DFT results

YZr2Ga2 (P4/mbm) by DFT (r2SCAN) -> bandwidth of hyperbolic dispersion 0.00 eV, avg. Im ε_inter for λ from 800 to 2500 nm 35